HSE gives BiCaN (Pmmn, No. 59) a unit cell volume of 131.0 Å³ and a number of atoms in the cell of 6. GGA-PBEsol gives HfRb2Br4I2 (C2/m, No. 12) a cell volume (18 atoms) of 654.7 Å³. GGA-PBEsol predicts that CaSrO2 (P4/mmm, No. 123) has a unit-cell volume of 61.14 Å³ and a number of formula units Z of 1. Stillinger-Weber (force field) predicts that Cd5ZnS4TeSe (Pm) has a unit cell volume of 309.7 Å³ and a number of atoms in the cell of 12. r²SCAN predicts that Pd8AuP2 (C2/m) has a unit cell volume (Z = 2) of 334.2 Å³. rSCAN predicts that Ir2Ti2Ca (I4/mmm, No. 139) has a volume of the conventional unit cell of 194.0 Å³, a number of formula units Z of 2 and a volume per atom of 19.40 Å³. r2SCAN+rVV10 gives Ga2InRbI8 (P-3, No. 147) a cell volume V (12 atoms) of 524.6 Å³. MACE-MPA-0+D3(BJ) (machine-learned potential) gives ordered Zr0.5Ti0.5O2 (C2/m, No. 12) a conventional cell volume of 315.5 Å³, a number of atoms in the cell of 24 and a volume per atom of 13.15 Å³.